CdGa$_{4}$Sb$_{4}$Se (R3m) by r²SCAN+rVV10 => cell volume V (hexagonal axes) 853.5 Å³, number of atoms in the cell 30
Sc$_{5}$Ir$_{4}$Ga (P4/mmm) by PET-OMat-S (machine-learned potential) => cell volume V 172.2 Å³, number of atoms in the cell 10